Ba3Ag2Au in Cmmm
functional: r²SCAN
colour CIELAB (L*): 65
colour CIELAB (a*): -3
colour CIELAB (b*): -16
colour CIELAB (C*): 16